{"compound": "InGa2N3", "space_group": "P3m1", "system": "constrained to the InAl2N3 lattice", "method": "GGA-PBEsol", "mean distance to the nearest neighbour [Å]": 1.937, "mean distance from the Ga site to its 4 nearest neighbours [Å]": 1.945}
{"compound": "gamma-ZrH", "system": "+0.75% shear, axes [001] and [100]", "method": "GGA-PBEsol", "mean distance to the nearest neighbour [Å]": 2.024, "shortest distance from Zr to its first shell of neighbours [Å]": 2.024, "longest distance from Zr to its first shell of neighbours [Å]": 2.027}
{"compound": "WSiC2(11-20) surface", "space_group": "R3m", "system": "film 7.7 angstroms in thickness", "method": "GGA-PBEsol", "mean distance to the nearest neighbour [Å]": 1.887, "distance between the film's outermost nuclei [Å]": 6.503, "shortest distance between two atoms [Å]": 1.800}
{"compound": "TiAl", "space_group": "Pnma", "system": "on the lattice of TiSi", "method": "GGA-PBEsol", "mean distance to the nearest neighbour [Å]": 2.488, "mean distance from the Al site to its 9 nearest neighbours [Å]": 2.562}
{"compound": "PtAs2(10-11) surface", "space_group": "P-3m1", "system": "film 7.8 angstroms in thickness", "method": "GGA-PBE", "mean distance to the nearest neighbour [Å]": 2.520, "distance between the film's outermost nuclei [Å]": 5.889, "shortest distance between two atoms [Å]": 2.502}
{"compound": "L12 HfAl3(111) surface", "space_group": "Pm-3m", "system": "film 21.1 angstroms in thickness", "method": "GGA-PBEsol", "mean distance to the nearest neighbour [Å]": 2.831, "distance between the film's outermost nuclei [Å]": 19.09, "shortest distance between two atoms [Å]": 2.753}
{"compound": "β-NaFeO2-type MgSiN2(100) surface", "system": "film 5.3 angstroms in thickness", "method": "GGA-PBEsol", "mean distance to the nearest neighbour [Å]": 1.745, "distance between the film's outermost nuclei [Å]": 3.509, "shortest distance between two atoms [Å]": 1.652}
{"compound": "HfSnSe4", "space_group": "I-4", "system": "on the lattice of HfSnS4", "method": "GGA-PBEsol", "mean distance to the nearest neighbour [Å]": 2.511, "mean distance from the Se site to its 2 nearest neighbours [Å]": 2.526}
{"compound": "ScInN2", "space_group": "P-4m2", "system": "+1% biaxial strain in the (001) plane, other dimensions held", "method": "GGA-PBEsol", "mean distance to the nearest neighbour [Å]": 2.121, "shortest distance from N to its first shell of neighbours [Å]": 2.102, "longest distance from N to its first shell of neighbours [Å]": 2.177}
{"compound": "SrAgBi", "space_group": "P63/mmc", "system": "+2.25% shear, axes [11-20] and [0001]", "method": "GGA-PBE", "mean distance to the nearest neighbour [Å]": 3.092, "shortest distance from Ag to its first shell of neighbours [Å]": 2.856, "longest distance from Ag to its first shell of neighbours [Å]": 2.856}
{"compound": "Mg2Cu3Si(10-10) surface", "space_group": "P63/mmc", "system": "film 12.9 angstroms in thickness", "method": "r2SCAN meta-GGA", "mean distance to the nearest neighbour [Å]": 2.534, "distance between the film's outermost nuclei [Å]": 11.52, "shortest distance between two atoms [Å]": 2.354}
{"compound": "zinc-blende BP", "space_group": "F-43m", "system": "+1.5% (110) biaxial strain, out-of-plane dimension fixed", "method": "GGA-PBEsol", "mean distance to the nearest neighbour [Å]": 1.970, "shortest distance from P to its first shell of neighbours [Å]": 1.970, "longest distance from P to its first shell of neighbours [Å]": 1.984}
{"compound": "C40 NbSi2(0001) surface", "system": "film 13.2 angstroms in thickness", "method": "GGA-PBE", "mean distance to the nearest neighbour [Å]": 2.584, "distance between the film's outermost nuclei [Å]": 11.09, "shortest distance between two atoms [Å]": 2.556}
{"compound": "PtCuAl3", "space_group": "P3m1", "system": "constrained to the CoCuAl3 lattice", "method": "GGA-PBEsol", "mean distance to the nearest neighbour [Å]": 2.399, "mean distance from the Pt site to its 11 nearest neighbours [Å]": 2.566}
{"compound": "cubic Li2S", "system": "(110) plane strained biaxially by -1.5%", "method": "GGA-PBEsol", "remark": "doubtful", "mean distance to the nearest neighbour [Å]": 2.415, "shortest distance from Li to its first shell of neighbours [Å]": 2.415, "longest distance from Li to its first shell of neighbours [Å]": 2.441}
{"compound": "SnGeSeTe", "space_group": "Pm", "system": "sheet, 2 layers", "method": "rev-vdW-DF2", "mean distance to the nearest neighbour [Å]": 2.738, "height between the outermost atoms [Å]": 20.30, "mean spacing of the layers [Å]": 11.54}
{"compound": "CoPt(001) surface", "space_group": "C2/m", "system": "film 13.3 angstroms in thickness", "method": "GGA-PBEsol", "mean distance to the nearest neighbour [Å]": 2.537, "distance between the film's outermost nuclei [Å]": 11.77, "shortest distance between two atoms [Å]": 2.510}